formula & symmetry & case & functional & remark & result \\
\hline
K2Pb2O3 & I213 & - & r2SCAN & - & bulk over shear modulus 1.59; longitudinal sound speed 2.75 km/s; transverse sound speed 1.61 km/s; mean sound speed 1.78 km/s; Debye temperature 191 K; minimum lattice thermal conductivity 0.43 W/(m K) \\
Ti₄PdIn₅ & P4/mmm & - & r2SCAN & metallic, and in good metals electrons carry most of the heat & bulk over shear modulus 1.74; longitudinal sound speed 4.73 km/s; transverse sound speed 2.70 km/s; mean sound speed 3.00 km/s; Debye temperature 335 K; minimum lattice thermal conductivity 0.80 W/(m K) \\
Y4Au9Al13 & P-6m2 & - & r2SCAN & - & volume 18.6 Å³ per atom \\
CaBiO3 & R3 & - & r2SCAN & - & hole mass (in the ab plane) 2.5 m_e; hole mass (along c) 1.1 m_e \\
Cs₂HgZnF₆ & Fm3̄m & - & r2SCAN & - & energy above hull 0.0 meV/atom; cohesive energy 3.36 eV/atom; density 6.36 g/cm³; formation energy with spin-orbit coupling -2.494 eV/atom \\
La₂FeCrO₆ & P2₁/c & - & r²SCAN+U and HSE06 & - & electronic permittivity 5.13; ionic permittivity 21.7; refractive index 2.26; birefringence 0.026; reflectance below the gap 0.150; electronic polarisability 16.6 Å³ per formula unit \\
AgAsO₂ & C2 & - & AFQMC on cohesion (against r²SCAN) & - & correction by AFQMC to the cohesive energy 0.01 eV per atom \\
C10H7BF2 & P21/c & - & r²SCAN+rVV10 & - & field gradient Vzz (B) 3.00 ×10²¹ V/m²; field gradient's asymmetry (B) 0.79; quadrupole coupling size (B) 2.94 MHz; highest NQR line (B) 1.62 MHz \\
MgCdVO₄ & Cm & - & PBEsol & - & largest spin moment on one atom 0.809 μB \\
TaW₂Re₄ & I4mm & - & r²SCAN+rVV10 & - & density of states within about 0.2 eV of the Fermi level 0.715 states/eV per atom \\
YPt₅Sb & P4/mmm & - & PBEsol+SOC & - & resistivity rise at 300 K 0.35 % per K; resistivity at 77 K 4.3 μΩ cm; resistivity of 8nm wire along best of three axes at 300 K 49 μΩ cm; current weighted mean free path at 300 K 33 nm; Drude lifetime at 300 K 46 fs; electronic thermal conductivity by Wiedemann Franz at 300 K 35 W/(m K) \\
BeAlSiO3N & P21/m & (001) surface & r2SCAN & - & surface ionization energy 6.64 eV \\